- film of P-4m2 AlInP2(100) [zincblende (110)] on I4/mmm Ba4As2O(001): r2SCAN+rVV10 W_sep 0.86 J m-2, shortest film–substrate distance 2.56 angstrom, potential step due to the interface dipole 1.95 eV
- Bi2SbTe in R-3m, no. 166: r2SCAN+rVV10 density of states at the Fermi level with spin-orbit coupling 0.60 per eV per atom
- MgGaAlSe4 in I-4, no. 82, at 600 K: r2SCAN+rVV10 lattice thermal conductivity κ_L of an individual 100 nm crystallite along the a axis 2.1 W/mK, b-axis lattice thermal conductivity of a single 100 nm grain 2.1 W/mK, c-axis κ_ph within one 100 nm crystallite 2.9 W/mK
- YF3(111) with an Ag(001) overlayer: r2SCAN+rVV10 (remark: this method failed a lab check: a work of adhesion's change between two substrates) W_sep 0.48 J m-2, W_adh (upper limit 2 × metal surface energy) 0.48 J m-2, contact angle θ 129 °
- Ba3Al2Sb4 in C2/m, no. 12: r2SCAN+rVV10 C_abs/V of a small sphere in water (400–700 nm) 8.1 μm²/μm³, C_abs/V of a small sphere in water (700–1350 nm) 1.7 μm²/μm³
- BaPdGe3 in I4mm, at 2 GPa: DFT-PBEsol (remark: without LO-TO splitting) highest phonon wavenumber at q = 0 (without LO–TO splitting) 214 cm-1
- CaTiN2 in Pmmn, electrons: r2SCAN with spin–orbit coupling (remark: The undoped crystal's own electrons and holes change the coefficient by 10 μV/K or more up to 10¹⁸ per cm³ at 900 K, and the second set's often at heavier doping and lower temperature too. Those values hang on the gap, and on giving electrons and holes the same relaxation time. r2SCAN usually makes a gap too narrow. HSE06 gives these bands a gap of 1.84 eV) thermoelectric power at room temperature and a carrier density of 1e+18 cm⁻³ -472 μV/K, thermoelectric power at room temperature and a carrier density of 1e+19 cm⁻³ -274 μV/K, thermoelectric power at room temperature and a carrier density of 1e+20 cm⁻³ -87 μV/K
- alpha-SnO in P4/nmm, no. 129: DFT-HSE06 theoretical band gap E_g 0.27 eV [measured: band gap 0.7 eV (indirect, approximate)]
- D023-ZrGa3: DFT-r2SCAN phonon free energy F_ph(50 K) 28 meV atom⁻¹, phonon free energy F_ph(100 K) 24 meV atom⁻¹, phonon free energy F_ph(200 K) 4 meV atom⁻¹, phonon free energy F_ph(298 K) -27 meV atom⁻¹, phonon free energy F_ph(600 K) -165 meV atom⁻¹, phonon free energy F_ph(1000 K) -409 meV atom⁻¹
- MgSeO4 in Cmcm, Cl on O's site, site 8f at 0 0.24 0.04: DFT-HSE06 trap level E_t − E_v (1+/0) 2.83 eV, trap depth E_c − E_t (1+/0) 2.52 eV, trap level E_t − E_v (0/1−) 3.10 eV, trap depth E_c − E_t (0/1−) 2.25 eV
- KCN in Pmmn: DFT-HSE06 ε_inf 2.00, refraction index 1.42, optical birefringence 0.102, normal-incidence reflectivity from ε_∞ 0.030, electronic polarizability volume 4.06 Å³ per formula unit [measured: KCN (cubic, Fm-3m): refractive index 1.41 (at 589 nm)]
- substitutional Al on the Si site at the GaP/Si(001) interface, 1.69×10¹⁴ per cm²: DFT-HSE06 impurity energy at the interface relative to the Si interior -1.12 eV
- Rb2CeNp2S6 in C2/m, no. 12: r2SCAN+rVV10 net magnetic moment μ 0.73 μB per atom
- β-Zn2V2O7, V 2p3/2 photoelectron line: DFT-HSE06 core-level binding energy referenced to the VBM 514.33 eV
- LaSi5 in C2/m, no. 12: DFT-r2SCAN elastic tensor component C11 99.6 GPa, elastic tensor component C12 47.3 GPa, elastic tensor component C13 45.3 GPa, elastic tensor component C22 162 GPa, elastic tensor component C23 44.5 GPa, elastic tensor component C33 61.3 GPa
- SrAg2O2 in I41/amd, electrons: HSE06 with spin–orbit coupling maximum S²σ/τ at room temperature 6.0 ×10¹⁰ W/(m K² s), maximum S²σ/τ at 600 K 15 ×10¹⁰ W/(m K² s), maximum S²σ/τ at 900 K 26 ×10¹⁰ W/(m K² s)
- amorphous Ge30As16S54: r2SCAN+D3 (remark: a learned potential made the glass) energy of formation -0.189 eV atom⁻¹
- YScSe3 in C2/m, Zr on Sc's site, site 2a at 0 0 0, in the growth that favours it most: r2SCAN+rVV10 with HSE06 band edges formation energy with the Fermi level at midgap -0.29 eV
- Au6Zn in R-3m, no. 166: DFT-r2SCAN interband contribution to ε_2 at 0.5 eV 37, interband contribution to ε_2 at 0.75 eV 8.2, interband contribution to ε_2 at 1 eV 3.4, interband contribution to ε_2 at 1.25 eV 2.0, interband contribution to ε_2 at 1.5 eV 1.3, interband contribution to ε_2 at 2 eV 1.2
- Pb3Zn2SeSTe3 in Cm, no. 8: DFT-r2SCAN VRH shear modulus G 10.91 GPa, Hill-averaged Young's modulus 28.35 GPa, frequency of the highest optical mode at Γ in the computed cell 328.0 cm-1, alloy formation enthalpy from the Cm parent compounds Pb3Zn2S2Te3 and Pb3Zn2Se2Te3 -3.019 meV atom⁻¹, Poisson's ratio from the Hill-averaged bulk and shear moduli 0.300, polycrystalline longitudinal elastic wave velocity v_l 2.435 km s⁻¹
- L12 HfAl3 in Pm-3m: DFT-r2SCAN mean Hf Bader volume 17.1 Å3, mean Al Bader volume 16.6 Å3
- Rh2(SeO3)3 in P6_3/m, no. 176: DFT-r2SCAN rms vibrational amplitude of rhodium in the c direction at 298 K 0.066 angstrom, root mean square atomic displacement (Rh, ⊥ c, 298 K) 0.089 angstrom, rms vibrational amplitude of selenium in the c direction at 298 K 0.077 angstrom, root mean square atomic displacement (Se, ⊥ c, 298 K) 0.091 angstrom, rms vibrational amplitude of oxygen in the c direction at 298 K 0.096 angstrom, root mean square atomic displacement (O, ⊥ c, 298 K) 0.112 angstrom
- Fm-3m DyH2(111) on F-43m GaN(110): r2SCAN+rVV10 shortest film–substrate distance 1.73 angstrom, potential step due to the interface dipole -1.36 eV
- high-temperature La2WO6, (011) facet: DFT-r2SCAN (remark: perhaps lowered by a distortion) surface energy per unit area 0.85 J m-2
- Ni8SnAs2 in P-1, (100) surface, 4.1 Å film: DFT-PBEsol WF 4.69 eV
- film of F-43m TiPtGe(110) on F-43m InP(110): r2SCAN+rVV10 W_sep 2.49 J m-2, shortest film–substrate distance 2.43 angstrom, potential step due to the interface dipole 0.0450 eV
- Fe2SiO4 in Pnma, no. 62: r2SCAN+U elastic tensor component C11 170 GPa, elastic tensor component C12 96.4 GPa, elastic tensor component C13 96.3 GPa, elastic tensor component C22 248 GPa, elastic tensor component C23 98.7 GPa, elastic tensor component C33 267 GPa
- TaV3Mn4 in Pmmm, no. 47: DFT-r2SCAN volume per atom 13.6 Å3/atom
- anti-Ruddlesden–Popper Ba4As2O in I4/mmm, (101) surface, ending in Ba over As, from the bulk band edges: r2SCAN+rVV10 valence band maximum below the vacuum level 2.31 eV
- CoRuF6 in R-3, no. 148: r2SCAN+U and HSE06 ε_inf 2.86, lattice contribution to the permittivity ε_latt 2.64, refraction index 1.69, optical birefringence 0.035, normal-incidence reflectivity from ε_∞ 0.066, electronic polarizability volume 9.09 Å³ per formula unit
- KAuCl2 in P63/mmc, (11-20) surface, 9.9 Å film: DFT-PBEsol theoretical band gap E_g 3.50 eV
- Ba2HfTiSe6 in R-3m: r2SCAN+rVV10 mean atoms-in-molecules (AIM) charge on Ba 1.54 e, mean atoms-in-molecules (AIM) charge on Hf 2.05 e, mean atoms-in-molecules (AIM) charge on Ti 1.74 e, mean atoms-in-molecules (AIM) charge on Se -1.14 e